DFT results

AuNi8 [I4/mmm]; r2SCAN meta-GGA; CIE 1976 lightness 87; CIE 1976 a* coordinate 1; b* value 5; CIELAB chroma C* 5
Al2LuSi2 [P-3m1], -1.6% equibiaxial strain in (0001); r2SCAN meta-GGA; softest optical mode frequency at q = 0 (negative if unstable) 157.3 1/cm
InBa2O3Cl [P4/nmm], electrons as charge carriers; HSE06 with spin–orbit coupling; absolute Seebeck coefficient S(T = 300 K) at doping level N = 1e+18 cm⁻³ -371 μV/K; absolute Seebeck coefficient S(T = 300 K) at doping level N = 1e+19 cm⁻³ -184 μV/K; absolute Seebeck coefficient S(T = 300 K) at doping level N = 1e+20 cm⁻³ -57 μV/K
Ba4LaTa3O12 [Im-3m]; r2SCAN meta-GGA; principal EFG component Vzz at the Ba site 5.25 ×10²¹ V/m²; (Vxx − Vyy)/Vzz at the Ba site 0.00; unsigned quadrupole coupling constant (QCC) of Ba 30.0 MHz; max. NQR freq. (Ba) 15.0 MHz; principal EFG component Vzz at the La site 0.00 ×10²¹ V/m²; principal EFG component Vzz at the Ta site -56.3 ×10²¹ V/m²